Simulation summary

Formula & Space group & Case & Theory & Remark & Result \\
\hline
BeO$_{4}$Zn$_{3}$ & Pmn2$_{1}$, no. 31 & vacant beryllium site (Va$_{Be}$) & HSE & - & double acceptor level (−/2−) above E$_{v}$ 1.63 eV; double acceptor level (−/2−) below E$_{c}$ 1.86 eV \\
Br$_{6}$ErK$_{2}$Na & P2$_{1}$/c, no. 14 & - & HSE & 4f levels left out & theoretical energy band gap 5.94 eV \\
anti-K2NiF4-type Ba$_{4}$OSb$_{2}$ & - & - & r2SCAN+rVV10 & - & elastic modulus c$_{11}$ 78.9 GPa; elastic modulus c$_{12}$ 21.9 GPa; elastic modulus c$_{13}$ 22.4 GPa; elastic modulus c$_{33}$ 66.5 GPa; elastic modulus c$_{44}$ 19.7 GPa; elastic modulus c$_{66}$ 26.1 GPa \\
MgHgZnS3 & Imm2 & - & r2SCAN+D3(BJ)-ATM & - & ΔH$_{f}$ -0.98 eV atom⁻¹ \\
BCCo$_{2}$Sc & Cmcm, no. 63 & - & r²SCAN & - & DOS at the Fermi level 0.54 per eV per atom \\
InOSc$_{2}$Zr & P4/mmm, no. 123 & - & r²SCAN & - & free-carrier plasma frequency 3.14 eV; root-mean-square Fermi velocity 3.18 ×10⁵ m/s; figure of merit ρ$_{0λ}$ 17.7 ×10⁻¹⁶ Ω m²; minimum unscreened plasma frequency 3.00 eV; maximum plasma frequency 3.41 eV; product of bulk resistivity and mean free path (ρ$_{0λ}$) along the optimal axis 16.4 ×10⁻¹⁶ Ω m² \\
BaGa$_{2}$Se$_{6}$Si & P1, no. 1 & - & AMSET without the carriers' screening of phonons (r2SCAN's bands fitted to HSE06's, with spin-orbit coupling) & - & POP share of the total electron scattering rate at 600 K (pure crystal) 95 %; AMSET peak σS² along the most favourable axis divided by σS² along the least favourable axis at equal n-type doping and 600 K 2.5; maximum n-type power factor along the best axis at 600 K (AMSET) 9.7 μW/(cm K²); electrical conductivity at an electron concentration of 10¹⁹ cm⁻³ and 600 K (AMSET) 17 S/cm; μ$_{n}$ from AMSET at 600 K and 10¹⁹ electrons/cm³ 11 cm²/(V s) \\
CrNi$_{7}$ & Fm-3m, no. 225 & - & r²SCAN & - & closest Cr–Ni contact distance 2.48 Å; Ni–Ni nearest-neighbor distance 2.48 Å \\